Simulation summary

crystal  symmetry  functional  volume of the conventional unit cell (Z = 1) [Å³]
MgTi2Rh4Pd5  P4/mmm, No. 123  r²SCAN  174.1